Computed values

r2SCAN+rVV10 predicts that ilmenite-type GeMgO₃ (temperature: 300, grain: 20) has a largest principal value of the r2SCAN BTE lattice thermal conductivity tensor at room temperature of 19.45 W/(m K), an average lattice thermal conductivity κ_L at room temperature without isotope scattering (Boltzmann transport equation, r2SCAN) of 18.70 W/(m K), a four-phonon scattering rate of heat-carrying phonons normalized to their total rate at room temperature (Boltzmann equation, r2SCAN functional) of 2.6 %, a r2SCAN BTE mean free path Λ_50 at 50% thermal conductivity accumulation at room temperature of 72.4 nm, a BTE-calculated LTC along the a axis at room temperature using r2SCAN of 19.45 W/(m K) and a lattice thermal conductivity along the b axis at room temperature (BTE, r2SCAN) of 19.45 W/(m K).